First-principles data

When Bi<sub>3</sub>Te<sub>2</sub>S (space group No. 164) is calculated with r2SCAN+rVV10, the C11 is 77.9 GPa, the C12 is 22.0 GPa, the C13 is 21.9 GPa, the C33 is 32.2 GPa, the C44 is 18.9 GPa and the C14 is 10.5 GPa.